Calculated properties

AgAlGeO4 [I-4]; r2SCAN meta-GGA (remark: signs depend on the cell's orientation); Pockels coefficient (r13): 2.48 pm/V; Pockels coefficient (r51): 1.25 pm/V; Pockels coefficient (r63): -0.42 pm/V; Pockels coefficient (r41): -0.41 pm/V